## merenskyite (palladium ditelluride), +2.4% equibiaxial strain in (0001)
PET-MAD-S 1.6 (machine-learned potential) results
frequency of the lowest Γ-point optical mode (negative values denote imaginary frequencies): 69.42 1/cm

## PdGe2 (Cmce)
DFT (r2SCAN) results
density: 8.01 g/cc
E$_{coh}$: 4.09 eV per atom
DOS at the Fermi level: 0.338 per eV per atom

## ordered Sc$_{0.5}$Ga$_{0.5}$N (#156), +3% (0001) biaxial strain, out-of-plane dimension fixed
RPBE results
E$_{strain}$: 23.00 meV per atom
mean in-plane stress σ$_∥$ (positive = tensile): 8.430 GPa

## YAlN2 (P3m1)
revTPSS results
direction-averaged hole mass m$_h$ (harmonic mean): 1.863 m_0